BiGaTe [Pm] | r²SCAN shifted to the HSE06 gap+SOC | calculated absorption onset energy minus bandgap 0.17 eV | direct optical absorption onset E_onset at 10 μm⁻¹ 1.69 eV | direct contribution to the absorption coefficient at 589 nm 20 per μm | ideal solar cell efficiency η (thickness L = 0.5 μm, direct absorption) 21.2 %
Ag2HfF6 [P-62m], self-trapped hole (STH) | r²SCAN | self-trapping energy 1.34 eV | energy level above the valence band maximum 2.85 eV | lattice distortion energy 1.51 eV | hopping barrier 0.51 eV
Ca6Te5Se [C2/m] | r²SCAN+rVV10 | volume 31 A^3/atom
Zn2Ru5Te12 [Pmn21] | HSE06 | calculated energy band gap 1.1 eV
ZrTi3In3 [P63/m] | r²SCAN | calculated energy band gap 0.0 eV
tetragonal Ag4SiO4(110) with a rutile IrO2(101) overlayer | r²SCAN+rVV10 | closest atomic contact across the interface 2.10 Å | interface dipole potential step ΔV 1.23 eV
Nb3CrC2N2 [P3m1], spins alternating (10-10) planes | HSE06 | calculated energy band gap 0.0 eV
perovskite-type RbNbO3 [Amm2] | r²SCAN | me* along a 0.43 m0 | electron m* (∥ c) 0.89 m0 | effective mass of electrons along the crystallographic b axis 1.2 m0
YHf2N3 [P-3m1] | r²SCAN | Fermi-level density of states g(EF) in the presence of SOC 0.25 per eV per atom | E_coh with spin-orbit coupling 7.02 eV/atom
HfP2 [Pnma] | r²SCAN+SOC (remark: The undoped crystal's own electrons and holes change the coefficient by 10 μV/K or more up to 10²¹ per cm³ at 300 K, up to 10²¹ at 600 K and up to 10²¹ at 900 K, and the second set's often at heavier doping and lower temperature too. Those values, of which some even have their sign reversed, hang on the overlap, and on giving electrons and holes the same relaxation time. r2SCAN can close a real gap. HSE06 gives these bands no gap) | conductivity-to-relaxation-time ratio (undoped, a direction, 300 K) 120 ×10¹⁸ per Ω m s | conductivity-to-relaxation-time ratio (undoped, a direction, 600 K) 110 ×10¹⁸ per Ω m s | conductivity-to-relaxation-time ratio (undoped, a direction, 900 K) 110 ×10¹⁸ per Ω m s | σbb/τ at zero doping and T = 300 K 95 ×10¹⁸ per Ω m s | σbb/τ at zero doping and T = 600 K 98 ×10¹⁸ per Ω m s | σbb/τ at zero doping and T = 900 K 100 ×10¹⁸ per Ω m s
Ge-I, As_Ge–Bi_Ge | HSE06 | binding energy (isolated defects minus complex) for p-type limit, EF = Ev -0.34 eV | binding energy (isolated defects minus complex) for EF = Ev + Eg/2 -0.23 eV | binding energy (isolated defects minus complex) for n-type limit, EF = Ec 0.52 eV | binding energy (isolated defects minus complex) for neutral defects 0.52 eV
CoRuPd2Si2 [P-4m2] | PBEsol | calculated energy band gap 0.0 eV